Simulation summary

Crystal & Symmetry & System & lab value & Theory & Remark & Result \\
\hline
In2BP3 & I-4m2 & - & - & PBEsol & - & bulk modulus K 86 GPa \\
V1 W1 & No. 221 & - & - & PW91 & - & V/N 14.7 A^3/atom \\
Co1 S4 V2 & No. 12 & - & - & r²SCAN & - & net magnetization 0.14 μB/atom \\
La2 O4 Pt1 & No. 139 & - & - & HSE06 & - & V/N 14.8 A^3/atom \\
Ga1 N1 V3 & No. 107 & - & - & r²SCAN & - & D$_{calc}$ 6.45 g/cc; atomization energy per atom 4.91 eV/atom; N(E$_{F}$) 0.554 per eV per atom \\
As2 O3 & No. 34 & - & As2 O3 (arsenolite (cubic), Fd-3m): density = 3.851 g/cm³ (323 K); As2 O3 (phase not stated): cohesive energy = 4.16 eV per atom (heats of formation) & r²SCAN & - & D$_{calc}$ 4.69 g/cc; E$_{compound}$ − E$_{competing}$ phases 181 meV atom⁻¹; atomization energy per atom 3.94 eV/atom \\
Na2 S3 Zr1 & No. 71 & - & - & rev-vdW-DF2 & - & D$_{calc}$ 3.18 g/cc \\
half-Heusler ScNiSb & F-43m & at 10 GPa & - & PBEsol & without LO-TO splitting & ω$_{max}$(Γ) 282 1/cm \\
MgCdPtO4 & Imma & - & - & HSE06 & - & computed minimum vertical gap between the valence and conduction bands 2.67 eV \\
Ag1 O1 & No. 131 & - & - & PBEsol & - & net magnetization 0.00 μB/atom \\
Hg1 Te2 Ti1 & No. 194 & - & - & r²SCAN & - & D$_{calc}$ 6.96 g/cc; E$_{compound}$ − E$_{competing}$ phases 99 meV atom⁻¹; atomization energy per atom 2.94 eV/atom \\
Ba1 Ga2 Ge1 Se6 & No. 1 & - & - & PBEsol & - & ΔE$_{f}$ -0.82 eV/atom \\